Simulation summary

Within DFT (r2SCAN), Mg3Cu8Sn in R3m is found to have a states at the Fermi level of 0.38 per eV per atom.

Within DFT (r2SCAN), Mg₆IrPd₂ in P-3m1 is found to have a states at the Fermi level of 0.33 per eV per atom.

Within DFT (r2SCAN), Sc₈Ru₂Pt in Imm2 is found to have a states at the Fermi level of 1.02 per eV per atom.

Pd₇P in Aea2 was studied in DFT (r2SCAN), where its states at the Fermi level equals 0.52 per eV per atom.

Within DFT (r2SCAN), Y₄AuInO in Cmcm is found to have a states at the Fermi level of 0.29 per eV per atom.

La₂Ni₄RhGe₃ in P-4m2 was studied in DFT (r2SCAN), where its states at the Fermi level equals 0.83 per eV per atom.

EuPdIn in Pnma was studied in DFT (r2SCAN), where its states at the Fermi level equals 0.80 per eV per atom.

Ca₂TaPt₃Si₄ in P-4m2 was studied in DFT (r2SCAN), where its states at the Fermi level equals 0.39 per eV per atom.

Within DFT (r2SCAN), SrZnSi2 in Pnma is found to have a states at the Fermi level of 0.13 per eV per atom.

Within DFT (r2SCAN), LaIrAl₁₁ in C2/m is found to have a states at the Fermi level of 0.37 per eV per atom.

Within DFT (r2SCAN), Ba₂AgSn₆ in P-3m1 is found to have a states at the Fermi level of 0.40 per eV per atom.

Within DFT (r2SCAN), Ti₄RuS₈ in C2/m is found to have a states at the Fermi level of 0.41 per eV per atom.

Within DFT (r2SCAN), Tl₂U₃OsO₁₂ in Cm is found to have a states at the Fermi level of 0.52 per eV per atom.

HoCu₂Si₂ in I4/mmm was studied in DFT (r2SCAN), where its states at the Fermi level equals 0.22 per eV per atom.

Ge₂AsTe₆ in C2/c was studied in r²SCAN+rVV10, where its states at the Fermi level equals 0.42 per eV per atom.

LaCo₂Al₉ in P6/mmm was studied in DFT (r2SCAN), where its states at the Fermi level equals 0.30 per eV per atom.

PaMnFeP2 in I-4m2 was studied in DFT (r2SCAN), where its states at the Fermi level equals 0.40 per eV per atom.

Within DFT (r2SCAN), CeNiZn in P-62m is found to have a states at the Fermi level of 1.06 per eV per atom.

Within DFT (r2SCAN), SrLaAu in Cmcm is found to have a states at the Fermi level of 0.93 per eV per atom.

CaAuZnAl₂ in I4mm was studied in DFT (r2SCAN), where its states at the Fermi level equals 0.37 per eV per atom.

Within DFT (r2SCAN), Ni₂MnTe₃ in C2/m is found to have a states at the Fermi level of 0.66 per eV per atom.

Within DFT (r2SCAN), LaMn₅Si₃ in Cmcm is found to have a states at the Fermi level of 0.55 per eV per atom.

Mg₃Ag₇Ga₂ in I4/mmm was studied in DFT (r2SCAN), where its states at the Fermi level equals 0.27 per eV per atom.

CuMn₄S₈ in F-43m was studied in DFT (r2SCAN), where its states at the Fermi level equals 0.32 per eV per atom.

Within DFT (r2SCAN), LaRh₂As₂ in C2/m is found to have a states at the Fermi level of 0.43 per eV per atom.

La2Mg3Cu9 in C222 was studied in DFT (r2SCAN), where its states at the Fermi level equals 0.42 per eV per atom.

Ba₃BiPd₂O₉ in C2/c was studied in DFT (r2SCAN), where its states at the Fermi level equals 0.28 per eV per atom.

Within DFT (r2SCAN), HfZrCo4B4 in P4/mmm is found to have a states at the Fermi level of 0.32 per eV per atom.

Within DFT (r2SCAN), ScMgInGa in Pmmm is found to have a states at the Fermi level of 0.30 per eV per atom.

Y₃Zn₂Ga in P4/mmm was studied in DFT (r2SCAN), where its states at the Fermi level equals 0.78 per eV per atom.

Fe₄CoSiB₂ in I4/mcm was studied in DFT (r2SCAN), where its states at the Fermi level equals 0.73 per eV per atom.

Ti₄VSiSb₂ in I4/mcm was studied in DFT (r2SCAN), where its states at the Fermi level equals 0.80 per eV per atom.